Within r²SCAN+U, Sr4Mn3O10 (Cmce) is found to have an average self-force constant of Sr of 103 N/m, an average self-force constant of Mn of 483 N/m and an average self-force constant of O of 194 N/m.
KCaF3 (Pnma) was studied in DFT (r2SCAN), where its average self-force constant of K equals 40 N/m, its average self-force constant of Ca equals 177 N/m and its average self-force constant of F equals 73 N/m.
Al5As2PSe3 (Pmm2) was studied in DFT (r2SCAN), where its average self-force constant of Al equals 170 N/m, its average self-force constant of As equals 185 N/m, its average self-force constant of P equals 193 N/m and its average self-force constant of Se equals 131 N/m.
Y3SbO7 (Cmcm) was studied in DFT (r2SCAN), where its average self-force constant of Y equals 215 N/m, its average self-force constant of Sb equals 619 N/m and its average self-force constant of O equals 203 N/m.
ordered GaAs0.25P0.75 (P-43m) was studied in DFT (r2SCAN), where its average self-force constant of Ga equals 167 N/m, its average self-force constant of As equals 202 N/m and its average self-force constant of P equals 198 N/m.
LaSbO4 (P21/c) was studied in DFT (r2SCAN), where its average self-force constant of La equals 169 N/m, its average self-force constant of Sb equals 602 N/m and its average self-force constant of O equals 205 N/m.
Within DFT (r2SCAN), ordered Mg0.75Zn0.25O (P-43m) is found to have an average self-force constant of Mg of 222 N/m, an average self-force constant of Zn of 173 N/m and an average self-force constant of O of 211 N/m.
Within DFT (r2SCAN), Ba3ZnTiWO9 (P63mc) is found to have an average self-force constant of Ba of 96 N/m, an average self-force constant of Zn of 116 N/m, an average self-force constant of Ti of 428 N/m, an average self-force constant of W of 639 N/m and an average self-force constant of O of 188 N/m.
BaSrMn2O5 (P4/mmm) was studied in r²SCAN+U, where its average self-force constant of Ba equals 121 N/m, its average self-force constant of Sr equals 146 N/m, its average self-force constant of Mn equals 282 N/m and its average self-force constant of O equals 154 N/m.
Within r²SCAN+rVV10, 1T-HfTe2 is found to have an average self-force constant of Hf of 112 N/m and an average self-force constant of Te of 100 N/m.
GdY15O24 (C2) was studied in DFT (r2SCAN), where its average self-force constant of Gd equals 253 N/m, its average self-force constant of Y equals 247 N/m and its average self-force constant of O equals 163 N/m.
Ni(O2)2F2 (Pca21) was studied in r²SCAN+rVV10, where its average self-force constant of Ni equals 294 N/m, its average self-force constant of O equals 386 N/m and its average self-force constant of F equals 130 N/m.
Within DFT (r2SCAN), CsXeF7 (P213) is found to have an average self-force constant of Cs of 25 N/m, an average self-force constant of Xe of 701 N/m and an average self-force constant of F of 109 N/m.
Within r²SCAN+rVV10, Pb2PdBr6 (P21/c) is found to have an average self-force constant of Pb of 44 N/m, an average self-force constant of Pd of 182 N/m and an average self-force constant of Br of 63 N/m.
RbLuS2 (R-3m) was studied in r²SCAN+rVV10, where its average self-force constant of Rb equals 42 N/m, its average self-force constant of Lu equals 138 N/m and its average self-force constant of S equals 105 N/m.
Cd4OS3 (Pmn21) was studied in DFT (r2SCAN), where its average self-force constant of Cd equals 104 N/m, its average self-force constant of O equals 147 N/m and its average self-force constant of S equals 123 N/m.
Within DFT (r2SCAN), ErBi2O4Br (P4/mmm) is found to have an average self-force constant of Er of 184 N/m, an average self-force constant of Bi of 221 N/m, an average self-force constant of O of 160 N/m and an average self-force constant of Br of 37 N/m.
LiPr2OsO6 (P21/c) was studied in DFT (r2SCAN), where its average self-force constant of Li equals 48 N/m, its average self-force constant of Pr equals 195 N/m, its average self-force constant of Os equals 654 N/m and its average self-force constant of O equals 187 N/m.
bcc Mo was studied in DFT (r2SCAN), where its average self-force constant of Mo equals 221 N/m.
Within DFT (r2SCAN), BiGa2RuO8 (Cmmm) is found to have an average self-force constant of Bi of 421 N/m, an average self-force constant of Ga of 218 N/m, an average self-force constant of Ru of 619 N/m and an average self-force constant of O of 222 N/m.
Within r²SCAN+rVV10, SrAg2SiSe4 (I222) is found to have an average self-force constant of Ag of 53 N/m, an average self-force constant of Sr of 43 N/m, an average self-force constant of Si of 243 N/m and an average self-force constant of Se of 120 N/m.
Within DFT (r2SCAN), Gd2Zr2O7 (Fd-3m) is found to have an average self-force constant of Gd of 161 N/m, an average self-force constant of Zr of 343 N/m and an average self-force constant of O of 183 N/m.
Within r²SCAN+rVV10, 6R-TaSe2 is found to have an average self-force constant of Ta of 205 N/m.
CrSnO2 (P63/mmc) was studied in r²SCAN+U, where its average self-force constant of Cr equals 329 N/m, its average self-force constant of Sn equals 106 N/m and its average self-force constant of O equals 187 N/m.
NiPtF6 (P-31c) was studied in r²SCAN+U, where its average self-force constant of Ni equals 214 N/m, its average self-force constant of Pt equals 820 N/m and its average self-force constant of F equals 170 N/m.